Calculated properties

At the GGA-PBEsol level, Sr3SnSe (Pm-3m) shows a unit cell volume (Z = 1) of 189.5 Å³ and a volume per atom of 37.91 Å³.